{"compound": "(116)-oriented Co₂TaB₂ surface", "space_group": "I4/mmm", "system": "no spin", "method": "r2SCAN", "surface energy [J/m2]": 3.29}
{"compound": "Zn₂NiSi", "space_group": "I4̄m2", "system": "on the lattice of NiCu2Si", "method": "PET-OMat-S (machine-learned potential)", "lowest zone-center optical phonon frequency (negative if imaginary) [cm-1]": 181.7}